1T-NiTe2 [P-3m1] by B3LYP => unit-cell volume 78.45 Å³, number of formula units Z 1, volume per atom 26.15 Å³
CdSn$_3$Se$_4$ [R-3m] by PET-OMAD-S (machine-learned potential) => unit cell volume (hexagonal axes) 607.4 Å³, number of formula units Z 3, volume per atom 25.31 Å³
orthorhombic Ag$_8$SnSe$_6$ by GGA-PBE => conventional cell volume 721.5 Å³, number of atoms in the cell 30
Rb$_4$La$_3$ScSe$_8$ [R-3m] by r²SCAN+rVV10 => cell volume V (hexagonal axes, 48 atoms) 1539 Å³